Calculated properties

Q: What does r²SCAN with HSE06 band edges give for F on N's site in Ba2BN2F (Pnma) (site 4c at 0.31 0.25 0.74)?
A: The zero-phonon transition energy for electron capture by the q = +2 defect is 2.58 eV, the E_rel (e⁻ capture at q = +2) is 1.87 eV, the average phonon energy for electron capture in charge state +2 is 29 meV and the Huang–Rhys factor (lower bound) for electron capture in the +2 charge state is 65.3.

Task: estimate the r²SCAN with HSE06 band edges result for a vacancy on the phosphorus sublattice in Li4SrP2 (R-3m, rhombohedral) (remark: further charges may be stable).
Answer: zero-phonon transition energy for electron capture by the q = +2 defect 1.12 eV, E_rel (e⁻ capture at q = +2) 0.35 eV, average phonon energy for electron capture in charge state +2 41 meV, Huang–Rhys factor (lower bound) for electron capture in the +2 charge state 8.7, classical electron capture barrier for charge state +2 0.42 eV and free-to-bound emission peak (radiative electron capture, initial q = +2) 0.77 eV

Q: What does r²SCAN with HSE06 band edges give for substitutional oxygen on the fluorine site in barium fluorozirconate (Cmme, orthorhombic) (Wyckoff site 8m, x = 0, y = 0.07, z = 0.16) (remark: further charges may be stable)?
A: The zero-phonon transition energy for electron capture by the q = 0 defect is 5.15 eV, the E_rel (e⁻ capture at q = 0) is 2.22 eV, the average phonon energy for electron capture in charge state 0 is 52 meV, the Huang–Rhys factor (lower bound) for electron capture in the 0 charge state is 42.9 and the free-to-bound emission peak (radiative electron capture, initial q = 0) is 2.93 eV.

Q: What does r²SCAN+rVV10 with HSE06 band edges give for Cl on O's site in BiCuO2 (P21/m) (site 2e at 0.8 0.25 0.92)?
A: The zero-phonon transition energy for hole capture by the q = -1 defect is 1.19 eV, the Franck–Condon relaxation energy on hole trapping by the -1 charge state is 0.50 eV, the mean phonon energy ħω for hole capture at q = -1 is 21 meV, the S (Huang–Rhys, lower bound) for h⁺ capture at q = -1 is 24.1, the classical barrier height Eb for nonradiative h⁺ capture at q = -1 is 0.24 eV and the photoluminescence peak energy for radiative recombination of a valence-band hole with the defect in charge state -1 is 0.69 eV.

Task: estimate the HSE06 result for substitutional aluminum on the silicon site in 6H-carborundum (site 2a: 0 0 0) (remark: further charges may be stable).
Answer: zero-phonon transition energy for electron capture by the q = 0 defect 2.49 eV, E_rel (e⁻ capture at q = 0) 0.32 eV, average phonon energy for electron capture in charge state 0 87 meV, Huang–Rhys factor (lower bound) for electron capture in the 0 charge state 3.7, classical electron capture barrier for charge state 0 3.64 eV and free-to-bound emission peak (radiative electron capture, initial q = 0) 2.17 eV

Task: estimate the r²SCAN+rVV10 with HSE06 band edges result for a vacancy on the sulfur sublattice in NaCl-type barium sulphide (remark: further charges may be stable).
Answer: zero-phonon transition energy for hole capture by the q = +1 defect 1.73 eV and mean phonon energy ħω for hole capture at q = +1 19 meV

Q: What does HSE06 give for substitutional vanadium on the zinc site in Cd3ZnTe4 (P-43m, cubic)?
A: The zero-phonon transition energy for electron capture by the q = +1 defect is 1.08 eV, the E_rel (e⁻ capture at q = +1) is 0.31 eV, the average phonon energy for electron capture in charge state +1 is 16 meV, the Huang–Rhys factor (lower bound) for electron capture in the +1 charge state is 19.1, the classical electron capture barrier for charge state +1 is 0.48 eV and the free-to-bound emission peak (radiative electron capture, initial q = +1) is 0.77 eV.

Q: What does r²SCAN with HSE06 band edges give for substitutional sulfur on the oxygen site in α-strontium orthophosphate (Wyckoff position 6c at (0, 0, 0.33))?
A: The zero-phonon transition energy for electron capture by the q = +2 defect is 5.75 eV, the E_rel (e⁻ capture at q = +2) is 3.04 eV, the average phonon energy for electron capture in charge state +2 is 64 meV, the Huang–Rhys factor (lower bound) for electron capture in the +2 charge state is 47.3, the classical electron capture barrier for charge state +2 is 0.60 eV and the free-to-bound emission peak (radiative electron capture, initial q = +2) is 2.71 eV.

Task: estimate the r²SCAN with HSE06 band edges result for substitutional holmium on the calcium site in baghdadite (Ca3ZrSi2O9) (Wyckoff 4e, x = 0.12, y = 0.17, z = 0.09) (remark: further charges may be stable).
Answer: zero-phonon transition energy for hole capture by the q = 0 defect 4.90 eV, Franck–Condon relaxation energy on hole trapping by the 0 charge state 1.19 eV, mean phonon energy ħω for hole capture at q = 0 71 meV, S (Huang–Rhys, lower bound) for h⁺ capture at q = 0 16.7, classical barrier height Eb for nonradiative h⁺ capture at q = 0 2.90 eV and photoluminescence peak energy for radiative recombination of a valence-band hole with the defect in charge state 0 3.71 eV

Task: estimate the r²SCAN with HSE06 band edges result for substitutional sodium on the cesium site in β-Cs2I4O11 (Wyckoff 4e, x = 0.12, y = 0.25, z = 0.06).
Answer: zero-phonon transition energy for hole capture by the q = -2 defect 2.60 eV, Franck–Condon relaxation energy on hole trapping by the -2 charge state 1.13 eV, mean phonon energy ħω for hole capture at q = -2 40 meV, classical barrier height Eb for nonradiative h⁺ capture at q = -2 0.48 eV, photoluminescence peak energy for radiative recombination of a valence-band hole with the defect in charge state -2 1.47 eV and emission FWHM at 300 K for hole capture in charge state -2 0.62 eV

Task: estimate the r²SCAN with HSE06 band edges result for copper at an interstitial site in sodium metaphosphate (P-1, triclinic).
Answer: zero-phonon transition energy for electron capture by the q = +2 defect 5.59 eV, E_rel (e⁻ capture at q = +2) 1.79 eV, average phonon energy for electron capture in charge state +2 63 meV, classical electron capture barrier for charge state +2 2.02 eV, free-to-bound emission peak (radiative electron capture, initial q = +2) 3.81 eV and PL FWHM (300 K, electron capture, initial charge +2) 0.86 eV

Task: estimate the r²SCAN+rVV10 with HSE06 band edges result for substitutional samarium on the silver site in CsAgO (I4/mmm, tetragonal) (remark: further charges may be stable).
Answer: zero-phonon transition energy for electron capture by the q = +2 defect 1.42 eV, E_rel (e⁻ capture at q = +2) 0.62 eV, average phonon energy for electron capture in charge state +2 23 meV, classical electron capture barrier for charge state +2 0.26 eV, free-to-bound emission peak (radiative electron capture, initial q = +2) 0.80 eV and PL FWHM (300 K, electron capture, initial charge +2) 0.44 eV